{"compound": "CoAl(BO3)2", "space_group": "R-3", "method": "PBE", "total spin moment [μB per formula unit]": 0.00}
{"compound": "BaNiC2O6", "space_group": "C2/m", "method": "PBE+U", "total spin moment [μB per formula unit]": 0.00}
{"compound": "manganese tungsten oxide Mn2WO5", "space_group": "P21/c", "method": "r²SCAN+U", "total spin moment [μB per formula unit]": 0.00}
{"compound": "Hg2Zn2TeSe3", "space_group": "C2", "method": "r²SCAN+rVV10", "total spin moment [μB per formula unit]": 0.00}
{"compound": "GdCuPb", "space_group": "P63mc", "method": "r2SCAN", "total spin moment [μB per formula unit]": 0.00}
{"compound": "magnesium beryllium oxide MgBe2O3", "space_group": "Cmc21", "method": "r²SCAN0", "total spin moment [μB per formula unit]": 0.00}
{"compound": "tin telluride Sn3Te4", "space_group": "R-3m", "method": "vdW-DF3-opt2", "total spin moment [μB per formula unit]": 0.00}
{"compound": "niobium zirconium chromium nitride NbZrCrN3", "space_group": "P3m1", "method": "PBE", "total spin moment [μB per formula unit]": 0.00}